Calculated properties

formula; symmetry; functional; bulk modulus B_0 [GPa]; measured
BiAgSrBa; F-43m; PBEsol; 33; -
Fe8HfSc3; R3m; r2SCAN; 137; -
Ti2Ni2GaBi; I-42d; r2SCAN; 131; -
Pt6Ca2P; C2/m; r2SCAN; 160; -
BaRuSn3; I4mm; r2SCAN; 66; -
Ti; Fm-3m; EAM (force field); 99; Ti (α (hcp), P63/mmc): bulk modulus = 105.1 GPa
IrSr2Si2; C2/m; r2SCAN; 55; -
Cu3Ba2O5; Cmmm; r2SCAN; 105; -
PdRhHfSc; F-43m; r2SCAN; 155; -
SnPtLi; F-43m; PBEsol; 89; -
AuYTe2; Ima2; r2SCAN+rVV10; 51; -
Pd2InAu; Pmm2; HSE06; 130; -